Computed values

Task: estimate the DFT-r2SCAN result for orthorhombic B1 Cu1 S1 Se1 (#24).
Answer: static dielectric constant 10

Task: estimate the DFT-r2SCAN result for tetragonal Nd2MoO6 (#142).
Answer: static dielectric constant 14

Task: estimate the DFT-r2SCAN result for monoclinic KPuO4 (potassium plutonium oxide) (#15).
Answer: formation energy -2.4 eV/atom

Task: estimate the DFT-r2SCAN result for tetragonal intermetallic Ta3Pd2 (#139) (+1% biaxial strain in the (001) plane).
Answer: volume 17 Å³/atom